## Zr₃GeO₈ (space group I4̄2m, #121), interstitial germanium
HSE06 results
transition level above valence band (+4/+2): 3.14 eV
transition level below conduction band (+4/+2): 2.58 eV
transition level above valence band (+2/0): 3.52 eV
transition level below conduction band (+2/0): 2.20 eV
transition level above valence band (0/-2): 4.51 eV
transition level below conduction band (0/-2): 1.21 eV

## chalcopyrite BeSnP₂, tin vacancy
r2SCAN with HSE06 band edges results
remark: further charges may be stable
transition level above valence band (+2/+1): 0.02 eV
transition level below conduction band (+2/+1): 1.62 eV
transition level above valence band (+1/0): 0.35 eV
transition level below conduction band (+1/0): 1.29 eV

## Li₂CN₂ (lithium cyanamide) (space group I4/mmm, #139), praseodymium substitutional on lithium
HSE06 results
remark: 4f levels left out
transition level above valence band (+2/+1): 2.61 eV
transition level below conduction band (+2/+1): 2.28 eV
transition level above valence band (+1/0): 3.03 eV
transition level below conduction band (+1/0): 1.86 eV
transition level above valence band (0/-1): 4.82 eV
transition level below conduction band (0/-1): 0.07 eV

## a-O₀.₆₆₆₇Zr₀.₃₃₃₃, sulfur substitutional on zirconium, mean over sites
HSE06 results
remark: this method failed its lab check; a learned potential made the glass
transition level above valence band (+2/+1): 4.03 eV
transition level below conduction band (+2/+1): 1.18 eV
transition level above valence band (+1/0): 1.21 eV
transition level below conduction band (+1/0): 4.00 eV
transition level above valence band (0/-1): 3.90 eV
transition level below conduction band (0/-1): 1.31 eV

## AgInTeSe (space group Cc), Ag vacancy
DD-RSH-CAM results
transition level above valence band (0/-1): 0.04 eV
transition level below conduction band (0/-1): 1.17 eV

## WOF₄ (tungsten oxytetrafluoride) (space group I4, #79), interstitial fluorine
HSE06 results
transition level above valence band (+2/+1): 1.61 eV
transition level below conduction band (+2/+1): 4.67 eV
transition level above valence band (+1/0): 1.74 eV
transition level below conduction band (+1/0): 4.54 eV
transition level above valence band (0/-1): 3.30 eV
transition level below conduction band (0/-1): 2.98 eV

## Ga₂GeO₅ (space group Cmcm, #63), antimony substitutional on germanium
HSE06 results
transition level above valence band (+1/-1): 4.36 eV
transition level below conduction band (+1/-1): 0.18 eV

## Sn2O3 (space group R-3), Cl on O's site
r2SCAN+rVV10 with HSE06 band edges results
remark: further charges may be stable
transition level above valence band (+1/-1): 1.52 eV
transition level below conduction band (+1/-1): 1.69 eV

## α-alumina (space group R3̄c, #167), silicon substitutional on aluminum paired with a silicon substitutional on aluminum
PBE0 results
transition level above valence band (+2/-2): 6.81 eV

## thoreaulite (SnTa₂O₆), nickel substitutional on tantalum
r2SCAN with HSE06 band edges results
transition level above valence band (-2/-3): 0.42 eV
transition level below conduction band (-2/-3): 2.62 eV

## monoclinic hafnium oxide (space group P2₁/c, #14), indium substitutional on hafnium paired with a strontium substitutional on hafnium
PBE0 results
remark: the host may rearrange around In_Hf–Sr_Hf(+2); the host may rearrange around In_Hf–Sr_Hf(0)
transition level above valence band (+2/0): 0.60 eV

## Sc₆WO₁₂ (space group R3̄, #148), scandium vacancy
r2SCAN with HSE06 band edges results
transition level above valence band (+3/+2): 0.93 eV
transition level below conduction band (+3/+2): 3.72 eV
transition level above valence band (+2/+1): 1.16 eV
transition level below conduction band (+2/+1): 3.50 eV
transition level above valence band (+1/0): 1.46 eV
transition level below conduction band (+1/0): 3.20 eV

## tri-alpha-PbO2-type zinc tantalate, interstitial tantalum
HSE06 results
remark: further charges may be stable
transition level above valence band (0/-1): 4.47 eV
transition level below conduction band (0/-1): 0.18 eV

## LiPrO₂ (space group P2₁/c, #14), carbon substitutional on oxygen, site 4e at 0.41 0.24 0.98
r2SCAN with HSE06 band edges results
remark: further charges may be stable; 4f levels left out
transition level above valence band (+4/+3): 2.19 eV
transition level below conduction band (+4/+3): 2.77 eV
transition level above valence band (+3/+2): 2.42 eV
transition level below conduction band (+3/+2): 2.54 eV
transition level above valence band (+2/0): 2.61 eV
transition level below conduction band (+2/0): 2.35 eV

## Sm₂CoScO₆ (space group P2₁/c, #14), oxygen vacancy, site 4e at 0.33 0.03 0.24
r2SCAN with HSE06 band edges results
remark: further charges may be stable; 4f levels left out
transition level above valence band (+1/0): 2.82 eV
transition level below conduction band (+1/0): 1.48 eV

## BiInS3 (space group P21/m), Sn on Bi's site
DD-RSH-CAM results
transition level above valence band (+1/-1): 1.28 eV
transition level below conduction band (+1/-1): 0.80 eV

## guanajuatite (bismuth selenide), interstitial hydrogen atom
r2SCAN+rVV10 with HSE06 band edges results
transition level above valence band (+1/-1): 1.19 eV
transition level below conduction band (+1/-1): 0.34 eV

## Sr2CuO2Br (space group R-3m), N on O's site
HSE06 results
transition level above valence band (+1/0): 0.74 eV
transition level below conduction band (+1/0): 3.44 eV
transition level above valence band (0/-1): 2.34 eV
transition level below conduction band (0/-1): 1.84 eV

## LaSbS2Br2 (space group P21/c), F on S's site, site 4e at 0.16 0.07 0.81
HSE06 results
transition level above valence band (+1/0): 1.66 eV
transition level below conduction band (+1/0): 1.33 eV

## BaGe4O9 (space group P321), interstitial H
DD-RSH-CAM results
remark: The perfect crystal gains by a distortion that a defect or a carrier set off in another calculation, so it is probably unstable at 0 K, and these numbers are for the undistorted form
transition level above valence band (+1/-1): 5.92 eV
transition level below conduction band (+1/-1): 1.59 eV

## 8H-zinc sulfide, zinc vacancy, site 2b at 1/3 2/3 0.12
HSE06 results
transition level above valence band (+2/0): 0.60 eV
transition level below conduction band (+2/0): 2.79 eV
transition level above valence band (0/-1): 1.00 eV
transition level below conduction band (0/-1): 2.38 eV
transition level above valence band (-1/-2): 1.07 eV
transition level below conduction band (-1/-2): 2.32 eV

## Ag2Ta4O11 (space group R-3c), O vacancy, site 36f at 0.03 0.28 0.53
DD-RSH-CAM results
remark: further charges may be stable
transition level above valence band (+2/0): 3.61 eV
transition level below conduction band (+2/0): 1.48 eV

## Li₄WO₅ (space group P1̄, #2), carbon substitutional on oxygen, site 2i at 0.37 0.18 0.96
HSE06 results
remark: further charges may be stable
transition level above valence band (+4/+2): 2.73 eV
transition level below conduction band (+4/+2): 2.33 eV
transition level above valence band (+2/-2): 3.01 eV
transition level below conduction band (+2/-2): 2.05 eV

## chalcopyrite copper gallium sulfide, cobalt substitutional on copper
HSE06 results
transition level above valence band (+1/0): 1.12 eV
transition level below conduction band (+1/0): 1.02 eV